Calculated properties

r²SCAN gives Ba3SrNi (Pm-3m) a DOS(E_F) of 0.78 per eV per atom.
r²SCAN gives MoCrMn4 (#216) a DOS(E_F) of 0.70 per eV per atom.
r²SCAN predicts that Ru2TaAl (P4/mmm) has a DOS(E_F) of 0.085 per eV per atom.
r²SCAN predicts that Sc3AuZn (Cmcm) has a DOS(E_F) of 0.56 per eV per atom.
r2SCAN+U gives CoRh2TeO8 (#65) a DOS(E_F) of 0.050 per eV per atom.
r²SCAN predicts that LaScGe (#129) has a DOS(E_F) of 0.59 per eV per atom.
r²SCAN gives SrAg6Ga2 (#123) a DOS(E_F) of 0.39 per eV per atom.
r²SCAN predicts that SrMg5Al2 (#71) has a DOS(E_F) of 0.37 per eV per atom.